Simulation summary

compound  space group  method  remark  largest atomic moment [μB]  magnetisation [T]  lead of parallel spins over the best other order [meV per magnetic atom]  experiment
vanadium sesquioxide  Ibca, #73  r²SCAN+U  the magnetic order is undecided  1.54  0.00  -1  V2O3 (monoclinic, C2/c): ordered moment 1.2 μB (for V, neutron diffraction)